First-principles data

Calculations on Li2PdGa (space group F-43m) with DFT-PBEsol yield a cell volume per atom of 14 Å³ per atom.